Simulation summary

orthorhombic mercury cadmium sulfide HgCd2S3 [Imm2] | a thermal average over PBEsol's bands (fitted to HSE06's) | HSE06 conductivity effective mass of electrons 0.147 m0
tetragonal lanthanum silver titanium oxide La2Ag2Ti3O10 [I4/mmm] | r²SCAN | bandgap (r2SCAN, SOC not included) 2.17 eV
monoclinic Y6BSe3S2 [C2/m], (010) surface, SeS-terminated, with 2 Y beneath | r²SCAN | work function Φ 2.49 eV
triclinic magnesium iron tin oxide MgFeSn2O6 [P1] | r²SCAN+U | maximum phonon wavenumber 664 cm-1 | frequency of the uppermost LO branch as q → 0 659 cm-1 | average phonon frequency ⟨ω⟩ 362 cm-1 | Debye temperature θD from the average phonon frequency 694 K | largest gap in the phonon spectrum 0 cm-1 | vibrational zero-point energy 67.3 meV/atom
monoclinic lithium manganese iodide LiMn5I12 [C2/m] | r²SCAN+U+rVV10 | magnetization M 1.33 μB/atom
tetragonal intermetallic Rh8Ir [I4/mmm] | r²SCAN with the coupling to phonons | electronic specific heat coefficient γ calculated with r2SCAN 34.98 mJ/(mol K²)
monoclinic silver nickel iodide AgNiI4 [C2] | PET-OMat-S (machine-learned potential) (remark: doubtful) | cell volume per atom 39.6 Å³/atom
La2CdIn5 [I4/mmm] | r²SCAN | La 5d orbital occupancy per atom 2.6 | lanthanum 5d band centre (filled states only, Fermi level at zero) -1.93 eV | La 4f orbital occupancy per atom 0.1 | lanthanum 4f band centre (filled states only, Fermi level at zero) -1.33 eV | Cd 4d orbital occupancy per atom 9.9 | cadmium 4d band centre (filled states only, Fermi level at zero) -9.00 eV